Within r2SCAN with spin–orbit coupling, VZn2Tl3F9 (P-3m1) is found to have a spin magnetisation of 0.16 T.

CoMnB2 (Amm2) was studied in DFT (r2SCAN), where its nearest neighbours (B–B) equals 1.76 Å, its nearest neighbours (Mn–B) equals 2.15 Å and its nearest neighbours (Co–B) equals 2.17 Å.

ordered CdTe0.2Se0.8 (P3m1) was studied in r2SCAN+rVV10 and r2SCAN, where its largest longitudinal e equals 0.31 C/m², its largest longitudinal d equals 7.4 pC/N, its largest shear d equals 11.6 pC/N, its size of hydrostatic d equals 0.2 pC/N, its largest longitudinal g equals 78.3 mV m/N and its largest thickness coupling k2 equals 1.3 %.

Within DFT (r2SCAN), Mg2Zr3Ag2 (Cmmm) is found to have a states at the Fermi level per eV per atom of its element (Zr 4d) of 0.86 and a states at the Fermi level per eV per atom of its element (Ag 4d) of 0.033.

Within r2SCAN+rVV10, SnBaS2 (Pm) (at 300 K) is found to have a median free path (heat carriers) of 17 nm, a median speed (heat carriers) of 2.0 km/s and a median lifetime (heat carriers) of 8.9 ps.

InMg (P4/mmm) was studied in DFT (r2SCAN), where its shear modulus equals 20 GPa and its Young's modulus equals 52 GPa.

Al2GaAs3 (Immm) was studied in GFN1-xTB (tight binding), where its volume equals 17.5 Å³ per atom.

SnAuTe (P213) was studied in r2SCAN+rVV10, where its nearest neighbours (Au–Sn) equals 2.76 Å and its nearest neighbours (Au–Te) equals 2.86 Å.

MnSr2Te3 (Pnma) was studied in r2SCAN+rVV10, where its energy above hull equals 41 meV/atom, its cohesive energy equals 3.99 eV/atom, its density equals 5.15 g/cm³ and its formation energy with spin-orbit coupling equals -1.500 eV/atom.

the BaAg5(0001)/SrCO3(001) interface was studied in r2SCAN+rVV10, where its shortest distance across equals 2.65 Å and its interface dipole equals 1.96 eV.

Within HSE06 with spin–orbit coupling, p-type conduction in HgCu2SiTe2Se2 (C2) is found to have a Seebeck coefficient at 300 K (doping 1e+18 per cm³) of 360 μV/K, a Seebeck coefficient at 300 K (doping 1e+19 per cm³) of 181 μV/K, a Seebeck coefficient at 300 K (doping 1e+20 per cm³) of 79 μV/K and a Seebeck coefficient at 300 K (doping 1e+21 per cm³) of 44 μV/K.

Germanium diffusing interstitially in zinc-blende boron arsenide (net charge 0) was studied in DFT (r2SCAN) (remark: this method missed its lab check), where its migration barrier (in all three dimensions) equals 2.00 eV.

CaTe2O5 (Pbcn) was studied in DFT (r2SCAN), where its energy above hull equals 28 meV/atom, its cohesive energy equals 4.33 eV/atom, its density equals 4.46 g/cm³ and its formation energy with spin-orbit coupling equals -1.716 eV/atom.

Within DFT (r2SCAN), NbZnSr2O6 (P21/c) is found to have a mean Bader basin volume (Sr) of 15.8 Å³, a mean Bader basin volume (Zn) of 7.9 Å³, a mean Bader basin volume (Nb) of 8.7 Å³ and a mean Bader basin volume (O) of 12.9 Å³.

Within DFT (r2SCAN), the (1 1 0) surface plane of InZn2AgS4 (I-42m) (AgInS2 termination above Zn2S2, from the bulk band edges) is found to have a surface ionization energy of 5.92 eV.

Within DFT (r2SCAN), Au2ZrSc (Pm) is found to have an interband ε2 (0.5 eV) of 43, an interband ε2 (0.75 eV) of 51, an interband ε2 (1 eV) of 38, an interband ε2 (1.25 eV) of 30, an interband ε2 (1.5 eV) of 25 and an interband ε2 (2 eV) of 18.